First-principles data

When Pd2HgCsF8 (P-1, #2) is calculated with r2SCAN, the net magnetization is 0.055 T. We ran HSE06 with spin–orbit coupling on electrons in TiRhAs (Pnma) and found that its maximum S²σ/τ at room temperature is 5.5 ×10¹⁰ W/(m K² s), its maximum S²σ/τ at 600 K is 9.4 ×10¹⁰ W/(m K² s) and its maximum S²σ/τ at 900 K is 9.7 ×10¹⁰ W/(m K² s).